Simulation summary

Al₅Mn₂Y in I4/mmm, neutral aluminum vacancy defect (VAl) (13-fold site), 32-atom cell
functional: DFT (PBEsol)
density of states N(E) averaged over approximately EF ± 0.4 eV: 0.572 states/eV per atom
spin polarization near EF: -21.81 %
net spin magnetization integrated over the cell: 17.92 Bohr magnetons
largest single-site spin moment (m_max): 2.455 Bohr magnetons

Ga₂Au₂Cu₅ in P1̄
functional: DFT (r2SCAN)
DOS at the Fermi level (SOC included): 0.25 per eV per atom

SnZnPr in P6₃/mmc
functional: DFT (r2SCAN)
density of states at the Fermi level: 0.19 per eV per atom

CuFeO2 in P41212
functional: hybrid DFT (HSE06)
calculated band gap: 3.00 eV
experiment: CuFeO2 (R-3m): band gap 1.5 eV (p-type)

perovskite AlTi₃C, +0.75% uniaxial strain along [110]
functional: HSEsol
remark: without LO-TO splitting
highest optical phonon frequency at Γ: 739 1/cm

Ti₈C₄Bi in C2/m
functional: DFT (r2SCAN)
titanium 3d density of states at the Fermi energy per eV per titanium atom: 0.73
carbon 2p density of states at the Fermi energy per eV per carbon atom: 0.049
bismuth 6s density of states at the Fermi energy per eV per bismuth atom: 0.022
bismuth 6p density of states at the Fermi energy per eV per bismuth atom: 0.11

Al₂Sr₂BaSb₄ in C2/m
functional: r2SCAN+rVV10
heat of formation: -0.83 eV per atom

Ag₃N₅O₆ in Cmc2₁
functional: DFT (r2SCAN)
upper bound on the polarization switching barrier: 794 meV per atom
upper limit on the depth of the polar energy well: 31.0 meV per atom
excess energy of the non-polar reference phase over the polar crystal: 31.0 meV per atom

AlGaAgNaO₄ in C2
functional: DFT (PBEsol)
volume per atom: 12.8 Å^3/atom

C13H10I2N2O in C2/c
functional: r2SCAN+rVV10
C 2p electron count per atom (filled states): 2.7
occupied C 2p band centre relative to the VBM: -5.00 eV
H 1s electron count per atom (filled states): 0.7
occupied H 1s band centre relative to the VBM: -6.44 eV
O 2p electron count per atom (filled states): 4.7
occupied O 2p band centre relative to the VBM: -3.62 eV

AgRhMg₂ in P4/mmm
functional: DFT (r2SCAN)
average net Bader charge per Mg atom: 1.57 e
average net Bader charge per Rh atom: -1.98 e
average net Bader charge per Ag atom: -1.16 e

Y₂OS₂ in P2₁/c, native oxygen interstitial (Oᵢ), in the growth that favours it most
functional: r2SCAN with HSE06 band edges
formation energy at the VBM for charge state +2: 0.94 eV
formation energy at the VBM for charge state +1: 1.49 eV
formation energy at the VBM for charge state 0: 1.81 eV
formation energy at the VBM for charge state -1: 4.22 eV
formation energy at the VBM for charge state -2: 5.41 eV